Calculated properties

At the r2SCAN+rVV10 level, LaPdBi in P6_3mc, #186 shows a reflectivity at 450 nm of 44 %, a reflectivity at 550 nm of 57 %, a reflectivity at 633 nm of 55 % and a reflectivity at 650 nm of 54 %.
At the DFT-r2SCAN level, BaPtAsO6 in P312 shows a reflectivity at 450 nm of 13 %, a reflectivity at 550 nm of 12 %, a reflectivity at 633 nm of 16 % and a reflectivity at 650 nm of 17 %.
According to DFT-r2SCAN, Pt5TlAs in P4/mmm has a reflectivity at 450 nm of 58 %, a reflectivity at 550 nm of 64 %, a reflectivity at 633 nm of 63 % and a reflectivity at 650 nm of 63 %.
At the DFT-r2SCAN level, Rh4SnGe3 in Pm shows a reflectivity at 450 nm of 47 %, a reflectivity at 550 nm of 52 %, a reflectivity at 633 nm of 51 % and a reflectivity at 650 nm of 51 %.
According to DFT-r2SCAN, BaAlF6 in R-3m, #166 has a reflectivity at 550 nm of 1 %.
According to r2SCAN+rVV10, La4Te7 in P-42m has a reflectivity at 450 nm of 35 %, a reflectivity at 550 nm of 28 %, a reflectivity at 633 nm of 25 % and a reflectivity at 650 nm of 25 %.
At the DFT-r2SCAN level, ScNi2Sb in P6_3/mmc, #194 shows a reflectivity at 450 nm of 40 %, a reflectivity at 550 nm of 42 %, a reflectivity at 633 nm of 45 % and a reflectivity at 650 nm of 48 %.
According to DFT-r2SCAN, Ni21SnB20 in Pm-3m, #221 has a reflectivity at 450 nm of 44 %, a reflectivity at 550 nm of 45 %, a reflectivity at 633 nm of 55 % and a reflectivity at 650 nm of 57 %.
According to DFT-r2SCAN, CaRhZnGa2 in I-4m2 has a reflectivity at 450 nm of 42 %, a reflectivity at 550 nm of 58 %, a reflectivity at 633 nm of 60 % and a reflectivity at 650 nm of 62 %.
According to DFT-r2SCAN, HfMn2B2 in I4/mmm, #139 has a reflectivity at 450 nm of 55 %, a reflectivity at 550 nm of 54 %, a reflectivity at 633 nm of 55 % and a reflectivity at 650 nm of 55 %.
At the DFT-r2SCAN level, ScMgIr in I4mm, #107 shows a reflectivity at 450 nm of 44 %, a reflectivity at 550 nm of 45 %, a reflectivity at 633 nm of 48 % and a reflectivity at 650 nm of 50 %.
According to DFT-r2SCAN, Zr2NbPt in Ama2, #40 has a reflectivity at 450 nm of 62 %, a reflectivity at 550 nm of 67 %, a reflectivity at 633 nm of 68 % and a reflectivity at 650 nm of 69 %.
According to DFT-r2SCAN, Hf6RuBi2 in P-62m has a reflectivity at 450 nm of 49 %, a reflectivity at 550 nm of 52 %, a reflectivity at 633 nm of 54 % and a reflectivity at 650 nm of 54 %.
According to DFT-r2SCAN, LaRhGeO in P4/nmm, #129 has a reflectivity at 450 nm of 39 %, a reflectivity at 550 nm of 50 %, a reflectivity at 633 nm of 46 % and a reflectivity at 650 nm of 46 %.
According to DFT-r2SCAN, InSn3 in I4/mmm, #139 has a reflectivity at 450 nm of 87 %, a reflectivity at 550 nm of 86 %, a reflectivity at 633 nm of 81 % and a reflectivity at 650 nm of 80 %.
According to DFT-r2SCAN, LaNi3Al9 in R32, #155 has a reflectivity at 450 nm of 57 %, a reflectivity at 550 nm of 56 %, a reflectivity at 633 nm of 53 % and a reflectivity at 650 nm of 52 %.
At the DFT-r2SCAN level, Sc3ZnN in Cmmm, #65 shows a reflectivity at 450 nm of 47 %, a reflectivity at 550 nm of 47 %, a reflectivity at 633 nm of 45 % and a reflectivity at 650 nm of 44 %.
According to DFT-r2SCAN, Mg6AlO8 in Fm-3m, #225 has a reflectivity at 450 nm of 2 %, a reflectivity at 550 nm of 1 %, a reflectivity at 633 nm of 2 % and a reflectivity at 650 nm of 2 %.
According to DFT-r2SCAN, Ce2PaO6 in P-3m1 has a reflectivity at 450 nm of 19 %, a reflectivity at 550 nm of 17 %, a reflectivity at 633 nm of 17 % and a reflectivity at 650 nm of 16 %.
According to DFT-r2SCAN, CaTiVIr2 in I-4m2, #119 has a reflectivity at 450 nm of 38 %, a reflectivity at 550 nm of 44 %, a reflectivity at 633 nm of 46 % and a reflectivity at 650 nm of 46 %.
According to DFT-r2SCAN, Ca2Ir3CuSn4 in P-4m2, #115 has a reflectivity at 450 nm of 44 %, a reflectivity at 550 nm of 52 %, a reflectivity at 633 nm of 60 % and a reflectivity at 650 nm of 63 %.
According to DFT-r2SCAN, Rb2Al2SnSi in P4mm, #99 has a reflectivity at 450 nm of 49 %, a reflectivity at 550 nm of 43 %, a reflectivity at 633 nm of 38 % and a reflectivity at 650 nm of 37 %.
According to DFT-r2SCAN, Ca3Mg3InGa2 in P-62m, #189 has a reflectivity at 450 nm of 61 %, a reflectivity at 550 nm of 59 %, a reflectivity at 633 nm of 67 % and a reflectivity at 650 nm of 67 %.
At the DFT-r2SCAN level, Ba2AgAu6Sn in C2/m, #12 shows a reflectivity at 450 nm of 55 %, a reflectivity at 550 nm of 61 %, a reflectivity at 633 nm of 63 % and a reflectivity at 650 nm of 63 %.